First-principles data

| crystal | space group | method | DOS at the Fermi level [per eV per atom] |
|---|---|---|---|
| HfZr | C2/m | r2SCAN | 0.70 |
| Sr6ZnIn5 | Cmmm | r2SCAN | 0.52 |
| Ca5Pd3 | I4/mcm | r2SCAN | 0.50 |
| half-Heusler MnAuSn | - | r2SCAN | 0.28 |
| Y2PdCu2 | C2/m | r2SCAN | 0.62 |
| CaRhSb2 | R3m | r2SCAN+rVV10 | 0.39 |
| MgPtGa4 | Cmcm | r2SCAN | 0.26 |
| Zr12AlSn3 | P4/mmm | r2SCAN | 0.85 |
| CoMn2S4 | Fd-3m | r2SCAN | 0.34 |
| YNi3AuB | P6/mmm | r2SCAN | 0.45 |
| Mg2Pt4CuSi3 | P-4m2 | r2SCAN | 0.30 |
| NbV6Sn6 | P6/mmm | r2SCAN | 0.42 |
| La2ScHfAs4 | P2/m | r2SCAN | 0.24 |
| Y5ZrZn6 | Cmmm | r2SCAN | 0.70 |
| LaAu6In | Pmm2 | r2SCAN | 0.36 |
| Ba4Al3TiO4(PO4)4F4 | P-1 | r2SCAN | 0.073 |
| Ti3Pd4Si4 | Immm | r2SCAN | 0.29 |
| CaLaPdZn | F-43m | r2SCAN | 0.70 |
| Pt4AuZn5 | P4/mmm | r2SCAN | 0.22 |
| RhPtP | F-43m | r2SCAN | 0.70 |
| Ge2AsTe3 | Immm | r2SCAN+rVV10 | 0.46 |
| Ag3Mo2O8 | Cmce | r2SCAN | 0.19 |
| NiTi2Te4 | C2/m | r2SCAN | 0.47 |
| Zr2Ti3Ni4 | P21/c | r2SCAN | 0.89 |
| Ca2MgCu4Ga3 | P-4m2 | r2SCAN | 0.45 |
| Sc2HfZr4Ti | P4/mmm | r2SCAN | 1.33 |
| Cs3Ce2SnS6 | C2/m | r2SCAN+rVV10 | 0.90 |
| LiPd2Pb | Fm-3m | r2SCAN | 0.40 |
| PaPt2Zn | R-3m | r2SCAN | 0.91 |
| Sc4CuGaO | Cmcm | r2SCAN | 0.081 |
| Pd3AuTe6 | R3 | r2SCAN+rVV10 | 0.51 |
| Sr2MgPt3Si4 | P-4m2 | r2SCAN | 0.38 |